GGA-PBEsol gives orthorhombic MnCo$_2$B$_4$ (space group Immm) a V/N of 7.5 A^3/atom. r²SCAN gives rhombohedral Ba$_3$ZnO$_4$ (space group R-3c) an ab-plane hole mass of 1.4 m₀ and a c-axis hole mass m$_h$,c of 3.0 m₀. r2SCAN+U gives orthorhombic Zr$_{11}$VO$_{24}$ (space group Pmm2) an E_above_hull of 41 meV per atom and a mass per unit volume of 5.92 g/cm^3. r²SCAN predicts that tetragonal USbAs (space group P4/nmm) has a calculated band gap including spin-orbit coupling of 0.00 eV. r2SCAN+rVV10 gives RuBr4 (space group P2/m) a NN Ru–Br separation of 2.41 Å. r²SCAN gives tetragonal MgTiCuIn (space group P4mm) a site-resolved magnetic moment (Ti) of 0.72 μ_B and a site-resolved magnetic moment (Cu) of 0.05 μ_B. r²SCAN predicts that tetragonal CaRh$_2$In$_2$ (space group P4/mbm) has a mean interband ε″ (800–2500 nm) of 22. r2SCAN-L predicts that Nb2Ru (space group P-3m1) has a V/N of 16.5 A^3/atom.